sapphire (alumina), titanium incorporated on the aluminum sublattice neighboring germanium incorporated on the aluminum sublattice by PBE0 (remark: some electrons of Ge_Al(-3) may be the host's own) → pair binding energy (energy released on pairing) for (Ge_Al–Ti_Al)^{4-} formed from Ge_Al^{3-} + Ti_Al^{-} -0.44 eV
monoclinic HfO2 in P21/c, Nb on Hf's site next to interstitial N by HSE06 (remark: Nb_Hf–N_i(-2) can rearrange into a lower defect; Nb_Hf–N_i can rearrange into a lower defect; N_i(-3) can rearrange into a lower defect; the host may rearrange around N_i(-3); N_i can rearrange into a lower defect) → pair binding energy (energy released on pairing) for (Nb_Hf–N_i)^{2-} formed from Nb_Hf^{+} + N_i^{3-} 1.38 eV